r2SCAN meta-GGA run on NiAs-type CuSn (P63/mmc, No. 194) finished: volume of the conventional unit cell = 74.32 Å³, number of formula units Z = 2
DFT-LDA run on Ta3W5 (Pmmm, No. 47) finished: volume of the conventional unit cell = 128.4 Å³, number of formula units Z = 1
r2SCAN meta-GGA run on Ti4Mo (P21/m) finished: volume of the conventional unit cell = 166.5 Å³, number of formula units Z = 2
r2SCAN meta-GGA run on Y4Ni2C5 (Pmm2, No. 25) finished: volume of the conventional unit cell = 156.1 Å³, number of atoms in the cell = 11
HSE06 hybrid DFT run on ordered AgBr0.5I0.5 (P4/mmm, No. 123) finished: volume of the conventional unit cell (4 atoms) = 107.9 Å³, volume per atom = 26.97 Å³
BLYP run on high-temperature Ru2Ge3 finished: volume of the conventional unit cell (Z = 4) = 332.2 Å³
r2SCAN+rVV10 run on Pd4Ag7Au (P1, No. 1) finished: volume of the conventional unit cell = 193.1 Å³, number of atoms in the cell = 12
r2SCAN meta-GGA run on hexagonal BiPO4 (P3121, No. 152) finished: volume of the conventional unit cell (18 atoms) = 275.0 Å³
HSE06 hybrid DFT run on HfO2 (Pmn21, No. 31) finished: volume of the conventional unit cell (Z = 2) = 66.85 Å³
rev-vdW-DF2 run on WBiI (P-6m2, No. 187) finished: volume of the conventional unit cell (6 atoms) = 152.8 Å³, volume per atom = 25.47 Å³
r2SCAN+rVV10 run on alpha-SnO (P4/nmm) finished: volume of the conventional unit cell (Z = 2) = 68.62 Å³, volume per atom = 17.16 Å³
r2SCAN+U run on Ba4Sr4PbFe4Sn2O16Cl6 (P-4m2, No. 115) finished: volume of the conventional unit cell (Z = 1) = 644.9 Å³, volume per atom = 17.43 Å³
HSE12 run on Al9NiPt5 (R3) finished: volume of the conventional unit cell (hexagonal axes, 45 atoms) = 697.3 Å³
MS0 run on SnNi3Ge2 (P6/mmm) finished: volume of the conventional unit cell = 86.71 Å³, number of formula units Z = 1
HSE06 hybrid DFT run on Ni2C (I4/mcm, No. 140) (remark: doubtful) finished: volume of the conventional unit cell = 107.3 Å³, number of atoms in the cell = 12
GGA-PBEsol run on LaCoSn (P4/nmm) finished: volume of the conventional unit cell (Z = 2) = 138.0 Å³